At the r²SCAN level, PdS (P63/mmc) shows a volume of the conventional unit cell of 64.97 Å³, a number of atoms in the cell of 4 and a volume per atom of 16.24 Å³. At the r²SCAN level, W4SiB4 (Immm) shows a volume of the conventional unit cell of 189.4 Å³, a number of formula units Z of 2 and a volume per atom of 10.52 Å³. At the PBEsol level, AgIn5S8 (P-42m) shows a volume of the conventional unit cell of 347.9 Å³ and a number of atoms in the cell of 14. At the r2SCAN+D3(BJ) level, FrNa2AsO4 (I-42m) shows a volume of the conventional unit cell of 272.0 Å³ and a number of atoms in the cell of 16.